First-principles data

TiCuGe2 (P4/nmm) | r²SCAN | magnitude of the Cu quadrupole coupling constant 5.82 MHz | max. NQR freq. (Cu) 2.91 MHz
Sc<sub>2</sub>Mg<sub>2</sub>Cu<sub>2</sub>AuZn (P-4m2) | r²SCAN | magnitude of the Mg quadrupole coupling constant 0.783 MHz | max. NQR freq. (Mg) 0.208 MHz | EFG tensor eigenvalue V<sub>zz</sub> for Zn -0.18 ×10²¹ V/m² | η of the EFG at Zn 0.00 | magnitude of the Zn quadrupole coupling constant 0.525 MHz | max. NQR freq. (Zn) 0.157 MHz
Li<sub>2</sub>ZrBr<sub>6</sub> (P-31m) | r2SCAN+rVV10 | magnitude of the Zr quadrupole coupling constant 0.748 MHz | max. NQR freq. (Zr) 0.225 MHz | EFG tensor eigenvalue V<sub>zz</sub> for Br 10.6 ×10²¹ V/m² | η of the EFG at Br 0.06 | magnitude of the Br quadrupole coupling constant 78.9 MHz | max. NQR freq. (Br) 39.5 MHz
C<sub>32</sub>H<sub>22</sub>As<sub>2</sub>N<sub>4</sub>O<sub>2</sub> (P-1) | r2SCAN+rVV10 | magnitude of the O quadrupole coupling constant 7.79 MHz | max. NQR freq. (O) 2.28 MHz